Compound & Symmetry & Method & Result \\
\hline
Hf$_{6}$NbIn$_{5}$ & Cmmm & r²SCAN & total DOS at the Fermi energy calculated with SOC 0.56 per eV per atom \\
Nb$_{3}$AuGa$_{2}$ & Cmmm & r²SCAN & total DOS at the Fermi energy calculated with SOC 0.39 per eV per atom \\
TiPtAl & P$\bar{6}$2c & r²SCAN & total DOS at the Fermi energy calculated with SOC 0.38 per eV per atom; cohesive energy E$_{c}$ including the spin-orbit interaction 5.46 eV per atom \\
TiTaNb2 & P4/mmm & r²SCAN & total DOS at the Fermi energy calculated with SOC 1.40 per eV per atom; cohesive energy E$_{c}$ including the spin-orbit interaction 6.17 eV per atom \\
Y2CoIrZn & Imm2 & r²SCAN & total DOS at the Fermi energy calculated with SOC 0.41 per eV per atom; cohesive energy E$_{c}$ including the spin-orbit interaction 4.65 eV per atom \\
Ag$_{2}$PbIrCl$_{8}$ & P2/m & r²SCAN+rVV10 & total DOS at the Fermi energy calculated with SOC 0.52 per eV per atom \\
LaPt$_{2}$Al$_{2}$ & P4/nmm & r²SCAN & total DOS at the Fermi energy calculated with SOC 0.68 per eV per atom; cohesive energy E$_{c}$ including the spin-orbit interaction 5.45 eV per atom \\
CaPdAuGa$_{2}$ & P4/nmm & r²SCAN & total DOS at the Fermi energy calculated with SOC 0.39 per eV per atom \\
Rh$_{2}$IrGa$_{3}$ & P4/mmm & r²SCAN & total DOS at the Fermi energy calculated with SOC 0.29 per eV per atom \\
shandite-type Co$_{3}$Sn$_{2}$S$_{2}$ & - & r²SCAN & total DOS at the Fermi energy calculated with SOC 0.24 per eV per atom \\
Y2Au3Ga5 & P-4m2 & r²SCAN & total DOS at the Fermi energy calculated with SOC 0.34 per eV per atom \\
BaAu$_{2}$Zn$_{2}$ & P4/nmm & r²SCAN & total DOS at the Fermi energy calculated with SOC 0.39 per eV per atom \\
BaPt$_{4}$B & Pnma & r²SCAN & total DOS at the Fermi energy calculated with SOC 0.27 per eV per atom \\
In$_{3}$SnO$_{6}$ & R$\bar{3}$ & r²SCAN & total DOS at the Fermi energy calculated with SOC 0.09 per eV per atom \\
CaPt$_{3}$P & P4/nmm & r²SCAN & total DOS at the Fermi energy calculated with SOC 0.47 per eV per atom; cohesive energy E$_{c}$ including the spin-orbit interaction 5.11 eV per atom \\
TiTaCu$_{2}$Si$_{4}$ & P4mm & r²SCAN & total DOS at the Fermi energy calculated with SOC 0.17 per eV per atom; cohesive energy E$_{c}$ including the spin-orbit interaction 5.23 eV per atom \\